Formula  Space group  Functional  Magnetic moment [μB per atom]
rhombohedral Na2SnTeO6  R3  r2SCAN  0.00
monoclinic BiSbS2I2  P2_1/m  r²SCAN+rVV10  0.00